DFT results

Q: What does optPBE-vdW give for orthorhombic ordered Mg0.25Zn0.75Se0.5Te0.5 (Pmm2, No. 25)?
A: The unit cell volume is 222.0 Å³ and the number of atoms in the cell is 8.

Q: What does MACE-MPA-0 (machine-learned potential) give for SnSiO4 (C2)?
A: The unit cell volume is 445.4 Å³ and the number of formula units Z is 4.

Task: estimate the r²SCAN result for hexagonal CaNbB4 (P6/mmm, No. 191).
Answer: unit cell volume 62.70 Å³ and number of formula units Z 1

Q: What does PET-OMAD-S (machine-learned potential) give for AuBe5-type LuCu5?
A: The unit cell volume (Z = 4) is 326.5 Å³.

Task: estimate the r²SCAN result for CdYAsSe (R3m).
Answer: unit cell volume (hexagonal axes) 378.2 Å³ and number of atoms in the cell 12

Q: What does r²SCAN give for hexagonal VSiC2 (P63mc, No. 186)?
A: The unit cell volume (8 atoms) is 87.37 Å³.

Q: What does r2SCAN+rVV10 give for cubic Ca2AuSb (Fm-3m, No. 225)?
A: The unit cell volume is 412.8 Å³ and the number of formula units Z is 4.

Task: estimate the vdW-DF-cx result for trigonal hafnium ditelluride (HfTe2) (P-3m1, No. 164).
Answer: unit cell volume 86.88 Å³, number of formula units Z 1 and volume per atom 28.96 Å³

Q: What does GFN1-xTB (tight binding) give for orthorhombic SbB3N4 (Pmm2, No. 25)?
A: The unit cell volume (8 atoms) is 106.9 Å³ and the volume per atom is 13.36 Å³.

Q: What does r2SCAN+rVV10 give for trigonal Cu3AlNi2 (P3m1, No. 156)?
A: The unit cell volume (6 atoms) is 68.81 Å³.

Q: What does r²SCAN give for cubic Na8Se3S (Pm-3m, No. 221)?
A: The unit cell volume is 302.5 Å³, the number of formula units Z is 1 and the volume per atom is 25.21 Å³.

Q: What does PET-OMat-S (machine-learned potential) give for tetragonal aluminum monosulfide (AlS) (I4/mmm, No. 139)?
A: The unit cell volume is 140.1 Å³ and the number of formula units Z is 4.

Task: estimate the GGA-PBEsol result for tetragonal Cd3Zn2S5 (I-4m2, No. 119).
Answer: unit cell volume 448.6 Å³, number of formula units Z 2 and volume per atom 22.43 Å³

Task: estimate the r²SCAN result for rhombohedral CsPbSb (R3m, No. 160).
Answer: unit cell volume (hexagonal axes) 393.5 Å³ and number of formula units Z 3

Q: What does r²SCAN give for rhombohedral FeBe4B (R3m, No. 160)?
A: The unit cell volume (hexagonal axes) is 135.7 Å³, the number of formula units Z is 3 and the volume per atom is 7.540 Å³.

Q: What does r²SCAN give for rhombohedral AgNiCl3 (R3c, No. 161)?
A: The unit cell volume (hexagonal axes) is 592.5 Å³ and the number of formula units Z is 6.

Task: estimate the SevenNet-l3i5 (machine-learned potential) result for rhombohedral Ru5Pt (R32, No. 155).
Answer: unit cell volume (hexagonal axes, Z = 3) 256.2 Å³ and volume per atom 14.23 Å³

Q: What does PET-MAD-S 1.6 (machine-learned potential) give for tetragonal Ti2CN (P4/mmm, No. 123)?
A: The unit cell volume (4 atoms) is 39.52 Å³ and the volume per atom is 9.881 Å³.

Q: What does MACE-MPA-0 (machine-learned potential) give for hexagonal strontium manganite (SrMnO3) (P63/mmc, No. 194)?
A: The unit cell volume (Z = 2) is 128.9 Å³ and the volume per atom is 12.89 Å³.

Task: estimate the r2SCAN+rVV10 result for triclinic Fe2Re4O16(O2)·12H2O (P-1, No. 2).
Answer: unit cell volume (Z = 1) 653.4 Å³

Q: What does r²SCAN give for orthorhombic TaPt3 (Pmmn, No. 59)?
A: The unit cell volume is 125.1 Å³, the number of atoms in the cell is 8 and the volume per atom is 15.64 Å³.

Task: estimate the HSE result for hexagonal SrTa4O11 (P6322, No. 182).
Answer: unit cell volume (Z = 2) 417.6 Å³ and volume per atom 13.05 Å³

Q: What does RPBE give for InAlPAs (P3m1)?
A: The unit cell volume is 102.0 Å³ and the number of formula units Z is 1.

Q: What does GFN1-xTB (tight binding) give for orthorhombic In6P5As (Pmm2, No. 25)?
A: The unit cell volume is 321.9 Å³, the number of atoms in the cell is 12 and the volume per atom is 26.83 Å³.

Q: What does r2SCAN+rVV10 give for orthorhombic BaCS3 (Pna21, No. 33)?
A: The unit cell volume (Z = 4) is 460.8 Å³ and the volume per atom is 23.04 Å³.

Q: What does r²SCAN give for trigonal CdZn5Te6 (P3m1, No. 156)?
A: The unit cell volume (Z = 1) is 355.3 Å³ and the volume per atom is 29.61 Å³.

Task: estimate the PET-OMat-S (machine-learned potential) result for rhombohedral AuAgGa6 (R-3m, No. 166).
Answer: unit cell volume (hexagonal axes) 471.8 Å³ and number of atoms in the cell 24

Q: What does r²SCAN give for orthorhombic Sc2GaN3 (Pmmm, No. 47)?
A: The unit cell volume is 130.5 Å³ and the number of atoms in the cell is 12.

Task: estimate the r²SCAN result for Zn2Al2O5 (P21).
Answer: unit cell volume 221.2 Å³ and number of atoms in the cell 18

Q: What does r2SCAN+U give for monoclinic Ca3BiMn4O12 (Pm, No. 6)?
A: The unit cell volume is 215.6 Å³ and the number of atoms in the cell is 20.

Q: What does r2SCAN+D3(BJ) give for 1T-NbSe2 (P-3m1)?
A: The unit cell volume is 65.68 Å³ and the number of formula units Z is 1.

Q: What does SCAN give for NiAs-type PtSb?
A: The unit cell volume (Z = 2) is 81.35 Å³.